ZnMoF6 [C2/m] by HSE03 (remark: other calculations of this phase find no net moment) → total spin moment per formula unit 2.0 μB
PdNi3 [Cmmm] by LAK (remark: another spin order may be lower) → total spin moment per formula unit 2.81 μB
Ba3Ag(PF6)8 [Amm2] by HSE06+D3 (remark: the magnetic order is undecided) → total spin moment per formula unit 1.00 μB
Bi2B3O6(PO4) [C2] by r2SCAN → total spin moment per formula unit 0.00 μB
Mn2SiGe [P21] by HSE06 → total spin moment per formula unit 4.76 μB
AgMgF3 [Pnma] by r²SCAN+rVV10 → total spin moment per formula unit 0.00 μB
KFe(SO4)2 [C2/m] by r²SCAN+U → total spin moment per formula unit 0.00 μB
Co3Ni4Pt4 [Immm] by r2SCAN → total spin moment per formula unit 10.7 μB